Formula & Space group & Method & Colour CIELAB (L*) & Colour CIELAB (a*) & Colour CIELAB (b*) & Colour CIELAB (C*) \\
\hline
BaAu2In5 intermetallic & C2/m & r2SCAN meta-GGA & 87 & 1 & 1 & 2 \\
Sc8Ru2Sn intermetallic & Imm2 & r2SCAN meta-GGA & 75 & 0.00 & -2 & 2 \\
BaCaSn3 intermetallic & P4_2/mmc & r2SCAN meta-GGA & 76 & -1 & 1 & 2 \\
Zr3Ir2PdZnGa2 & Amm2 & r2SCAN meta-GGA & 78 & -2 & -1 & 2 \\
scandium aluminum oxide (Sc3AlO) & Pm-3m & r2SCAN meta-GGA & 81 & -3 & 3 & 4 \\
WMo2Cr intermetallic & P4mm & r2SCAN meta-GGA & 82 & -1 & 0.00 & 1 \\
Hf6RuZn intermetallic & I4/mmm & r2SCAN meta-GGA & 80 & 1 & 4 & 4 \\
Ba2Mg intermetallic & P4/mmm & r2SCAN meta-GGA & 76 & -2 & 1 & 2 \\
LaRuGa4 & Pmma & r2SCAN meta-GGA & 79 & -2 & 5 & 5 \\
Rh8Pt2Sn intermetallic & C2/m & r2SCAN meta-GGA & 90 & 0.00 & 4 & 4 \\
LaRuRh2Ga4 intermetallic & R-3m & r2SCAN meta-GGA & 74 & -2 & 1 & 2 \\
Ag7Au3In2 intermetallic & Cmmm & r2SCAN meta-GGA & 94 & -1 & 5 & 5 \\